Calculated properties

With r2SCAN+rVV10, we obtain for a-Si0.2Te0.8 (remark: a learned potential made the glass) a harmonic heat capacity (500 K) of 0.227 J/(g K) and a harmonic heat capacity (600 K) of 0.228 J/(g K). Calculations on amorphous Si51Ca49 oxide with r2SCAN+rVV10 (remark: a learned potential made the glass) yield a harmonic heat capacity (500 K) of 0.903 J/(g K) and a harmonic heat capacity (600 K) of 0.947 J/(g K). With r2SCAN+rVV10, we obtain for amorphous Nb69Ti31 oxide (remark: a learned potential made the glass) a harmonic heat capacity (500 K) of 0.630 J/(g K) and a harmonic heat capacity (600 K) of 0.653 J/(g K).